DFT results

Compound & Symmetry & Method & Result \\
\hline
ordered AlAs$_{0.5}$P$_{0.5}$ & P-4m2 & r²SCAN & unit-cell volume 86.89 Å³; number of atoms in the cell 4 \\
NaMg$_{8}$Hg$_{22}$RuSe$_{32}$ & Cmm2 & r2SCAN+rVV10 & volume of the unit cell 3589 Å³; number of atoms in the cell 128; volume per atom 28.04 Å³ \\